DFT results

PET-OMAD-S+D3(BJ) (machine-learned potential) predicts that ordered CdSe0.75S0.25 (space group P-43m, #215) has an energy of mixing from CdS and CdSe in the F-43m structure of 3.362 meV/atom.